Computed values

TiFeBe$_{4}$ (space group P$\bar{6}$m2, #187), no spin by DFT-r2SCAN → cell volume per atom 10.0 Å^3/atom
SrCaS$_{2}$ (space group R$\bar{3}$m, #166) by DFT-r2SCAN → cell volume per atom 25.3 Å^3/atom